First-principles data

ScNiBe (Cmcm, no. 63) by r²SCAN => cell volume V 310.8 Å³, number of formula units Z 8, volume per atom 12.95 Å³